Q: What does HSE06 hybrid DFT give for rhombohedral CaCdC2N4 (space group R-3m)?
A: The cell volume (hexagonal axes, Z = 3) is 334.6 Å³ and the volume per atom is 13.94 Å³.

Q: What does r2SCAN meta-GGA give for CaCu5 (space group P6/mmm)?
A: The unit cell volume is 88.44 Å³ and the number of atoms in the cell is 6.

Q: What does r2SCAN meta-GGA give for tetragonal SnMgCu2Se4 (space group P-42m)?
A: The volume of the unit cell (Z = 1) is 191.9 Å³.

Task: estimate the GGA-PBEsol result for orthorhombic FePt2Si (space group Fmmm).
Answer: unit cell volume 430.2 Å³ and number of formula units Z 8

Q: What does r2SCAN meta-GGA give for Ti3Te3S (space group P21/m)?
A: The cell volume V is 315.3 Å³, the number of atoms in the cell is 14 and the volume per atom is 22.52 Å³.

Task: estimate the GGA-PBEsol result for cubic InBr (space group Pm-3m).
Answer: conventional cell volume 58.27 Å³ and number of formula units Z 1

Task: estimate the GGA-PBEsol result for hexagonal CoTa (space group P-6m2).
Answer: unit cell volume 28.27 Å³ and number of atoms in the cell 2

Task: estimate the DFT-LDA result for tetragonal BiMnRb (space group P4/nmm) (remark: not the ground state).
Answer: cell volume (Z = 2) 187.4 Å³